tetragonal LuSbTh [#139]; r2SCAN+rVV10; energy above competing phases: 51 meV/atom; states at Fermi level: 0.79 per eV per atom
Li2MnVF6 [R3]; r2SCAN+U; energy above competing phases: 32 meV/atom
tetragonal F6K2MnNa [#87]; r2SCAN+U; energy above competing phases: -27 meV/atom
K2MnI6 [P21/c]; r2SCAN+U+rVV10; energy above competing phases: 95 meV/atom
triclinic Br3H2NP [#1]; r2SCAN+D4; energy above competing phases: 196 meV/atom
monoclinic BaO6Pb2Te [#12]; r2SCANh; energy above competing phases: 35 meV/atom
rhombohedral Li6Mg4O7 [#166]; r2SCAN; energy above competing phases: 27 meV/atom
triclinic C4Cu2HgN4 [#1]; r2SCAN+rVV10; energy above competing phases: 506 meV/atom
tetragonal Au3Cs [#141]; r2SCAN; energy above competing phases: 11 meV/atom; states at Fermi level: 0.14 per eV per atom